Simulation summary

r2SCAN+U gives AmBa2Cu3O6 (P4/mmm) a unit cell volume of 179.9 Å³ and a number of atoms in the cell of 12. GGA-PBEsol gives Nb2O5 (niobium(V) oxide) (Pbam) a unit cell volume of 240.8 Å³ and a number of atoms in the cell of 14. r2SCAN meta-GGA predicts that C2LuO6Rb (C2/c) has a unit cell volume of 523.2 Å³ and a number of atoms in the cell of 40. GGA-PBE predicts that Bi2IrFeO6 (P4mm) has a unit cell volume of 135.0 Å³ and a number of formula units Z of 1.